DFT results

| Crystal | Space group | Method | Remark | Result |
|---|---|---|---|---|
| double perovskite Ba2FeMoO6 | Fm-3m | WC | - | net magnetic moment 4.0 μB/formula unit |
| hexagonal TiMgN2 | P63/mmc, no. 194 | r2SCAN | - | magnetic moment 0.00 μB/formula unit |
| trigonal SnOs2MnSc2 | P-3m1, no. 164 | AM05 | another spin order may be lower | total magnetic moment 2.92 μB/formula unit |
| BaSr16Bi7Sc7WO48 | P-1 | HSE06 | - | net magnetic moment 0.00 μB/formula unit |
| monoclinic Al12Y5TlN18 | Cm, no. 8 | r2SCANh | - | magnetic moment 0.00 μB/formula unit |
| tetragonal Zn2Pd9Mn | P4/mmm, no. 123 | r2SCAN | - | magnetic moment 0.00 μB/formula unit |
| tetragonal Mg4Ca2Eu3Ba3 | I4/mmm, no. 139 | HISS | not the ground state | magnetic moment 23.12 μB/formula unit |
| Y5GaTe4 | R-3m | r2SCAN+rVV10 | - | net magnetic moment 0.00 μB per formula unit |
| monoclinic Y2BaSi3O10 | P21/m, no. 11 | r2SCAN | - | net magnetic moment per formula unit 0.00 μB |
| orthorhombic V3CP | Cmcm, no. 63 | r2SCAN | - | total magnetic moment per formula unit 0.00 μB |
| MnIr3Ga2 | P-3m1 | r2SCAN | - | net moment 0.00 μB per formula unit |
| VTcO6 | C2 | r2SCAN+rVV10 | - | total spin moment 0.00 μB/formula unit |